First-principles data

* SmMn6Ge6 [P6/mmm]: r2SCAN meta-GGA shortest Ge–Ge distance 2.51 Å, Mn–Ge nearest-neighbor distance 2.52 Å, Sm–Ge nearest-neighbor distance 2.83 Å
* V4WMo4 [I4/mmm]: r2SCAN meta-GGA V–Mo nearest-neighbor distance 2.64 Å, V–W nearest-neighbor distance 2.66 Å
* CaZnCl4 [I41/a]: r2SCAN meta-GGA Zn–Cl nearest-neighbor distance 2.29 Å, Ca–Cl nearest-neighbor distance 2.83 Å
* silver tetrafluoroaurate [I4/mcm]: r2SCAN meta-GGA Au–F nearest-neighbor distance 1.95 Å, Ag–F nearest-neighbor distance 2.50 Å
* C18H14FNO2 [P-1]: r2SCAN+rVV10 C–H nearest-neighbor distance 1.08 Å, C–O nearest-neighbor distance 1.21 Å, C–F nearest-neighbor distance 1.36 Å, shortest C–C distance 1.37 Å, C–N nearest-neighbor distance 1.39 Å
* Nb2Mn3Pt [R-3m]: r2SCAN meta-GGA shortest Mn–Mn distance 2.52 Å, Mn–Pt nearest-neighbor distance 2.54 Å, Nb–Mn nearest-neighbor distance 2.96 Å
* Ac2H2SeS [P-3m1]: r2SCAN meta-GGA Ac–H nearest-neighbor distance 2.46 Å, H–S nearest-neighbor distance 3.13 Å, Ac–Se nearest-neighbor distance 3.23 Å
* Ba4Cu [I4/m]: r2SCAN meta-GGA Ba–Cu nearest-neighbor distance 3.45 Å